Cu<sub>5</sub>GaP (space group P4/mmm) by r2SCAN => unscreened plasma energy of the conduction electrons 6.48 eV, lowest of the three principal unscreened plasma energies 6.17 eV, first (lowest) plasmon energy 16.33 eV, −ε<sub>1</sub>/ε<sub>2</sub> at 633 nm 0.43, solar absorptance of an opaque sample 35 %, fraction of daylight transmitted by a 10-nm-thick film 39 %
YNiGaGe<sub>2</sub> (space group Cmmm) by r2SCAN => unscreened plasma energy of the conduction electrons 4.42 eV, lowest of the three principal unscreened plasma energies 2.83 eV, first (lowest) plasmon energy 15.83 eV, solar absorptance of an opaque sample 46 %, fraction of daylight transmitted by a 10-nm-thick film 23 %, width of the energy range where the principal components of Re ε differ in sign 0.00 eV
NiSi<sub>3</sub> (space group P2<sub>1</sub>/m) by r2SCAN => unscreened plasma energy of the conduction electrons 4.73 eV, lowest of the three principal unscreened plasma energies 4.13 eV, first (lowest) plasmon energy 19.78 eV, solar absorptance of an opaque sample 40 %, fraction of daylight transmitted by a 10-nm-thick film 15 %, width of the energy range where the principal components of Re ε differ in sign 0.00 eV
ZrGeSi (space group Cmcm) by r2SCAN => unscreened plasma energy of the conduction electrons 3.34 eV, lowest of the three principal unscreened plasma energies 2.07 eV, first (lowest) plasmon energy 18.09 eV, solar absorptance of an opaque sample 42 %, fraction of daylight transmitted by a 10-nm-thick film 16 %, width of the energy range where the principal components of Re ε differ in sign 0.00 eV